Computed values

α-Sn [Fd-3m]
functional: GGA-PBEsol
unit-cell volume (8 atoms): 279.4 Å³
volume per atom: 34.92 Å³

TiV2HfO8 [Cmm2]
functional: GGA-PBE
unit cell volume: 264.5 Å³
number of formula units Z: 2
volume per atom: 11.02 Å³

Hf2TiNbGe2 [P-4m2]
functional: PET-OMat-S (machine-learned potential)
conventional cell volume: 108.8 Å³
number of atoms in the cell: 6

chalcopyrite CdSnAs2 [I-42d]
functional: r²SCAN
volume of the conventional unit cell (Z = 4): 454.0 Å³

Pt6SrB2 [P6/mmm]
functional: r²SCAN
volume of the unit cell (9 atoms): 151.0 Å³

SnHfGe4Si2O16 [Cm]
functional: MACE-MPA-0 (machine-learned potential)
volume of the conventional unit cell: 477.8 Å³
number of formula units Z: 2

Mo2HfS6 [P-31m]
functional: rev-vdW-DF2
unit cell volume (Z = 1): 167.4 Å³

YSe5 [Cmcm]
functional: rev-vdW-DF2
unit cell volume: 653.4 Å³
number of formula units Z: 4
volume per atom: 27.23 Å³

Ti2Rh3Ir3 [Pmmm]
functional: PET-OMAD-S (machine-learned potential)
unit-cell volume: 111.0 Å³
number of atoms in the cell: 8

Y3Ni2CuAl3 [P-62m]
functional: r²SCAN
volume of the conventional unit cell: 164.8 Å³
number of formula units Z: 1

Ti2PbBaO6 [Amm2]
functional: GGA-PBEsol
cell volume: 251.8 Å³
number of atoms in the cell: 20
volume per atom: 12.59 Å³

IrGe [Pnma]
functional: r²SCAN
unit cell volume: 125.0 Å³
number of formula units Z: 4
volume per atom: 15.62 Å³

IrSr3O6 [Fddd]
functional: r2SCAN+rVV10
unit cell volume (320 atoms): 4650 Å³
volume per atom: 14.53 Å³

HfMnC [P-62m]
functional: TM
unit-cell volume (9 atoms): 98.81 Å³

Ca3NF3 [Pm-3m]
functional: r²SCAN
unit cell volume (7 atoms): 109.3 Å³

Ga2Ce3B12 [I4/mmm]
functional: r²SCAN
cell volume: 418.2 Å³
number of formula units Z: 2

Au3Ti [I4/mmm]
functional: PET-OMat-S (machine-learned potential)
unit cell volume: 138.4 Å³
number of atoms in the cell: 8

KScTi2O6 [Imm2]
functional: HSE
cell volume: 220.3 Å³
number of atoms in the cell: 20

Ti3Ir4Al8 [Fm-3m]
functional: r²SCAN
unit cell volume: 1782 Å³
number of formula units Z: 8

rock-salt HfN
functional: r2SCAN+rVV10
unit-cell volume: 92.00 Å³
number of atoms in the cell: 8

KHS [I4/m]
functional: PET-OMat-S (machine-learned potential)
cell volume (24 atoms): 508.8 Å³
volume per atom: 21.20 Å³

Ni3Mo [P4/mmm]
functional: GGA-PBEsol
volume of the unit cell (4 atoms): 46.29 Å³

RuIrNiAl3 [P4mm]
functional: LDA
cell volume: 75.39 Å³
number of formula units Z: 1
volume per atom: 12.56 Å³

Zr3Pb2BaO9 [C2]
functional: GGA-PBEsol
cell volume: 436.9 Å³
number of formula units Z: 2